Simulation summary

Cr2 Ge3 Ti3 (space group No. 193) was studied in r²SCAN, where its ρ × λ (worst axis) equals 35.8 ×10⁻¹⁶ Ω m².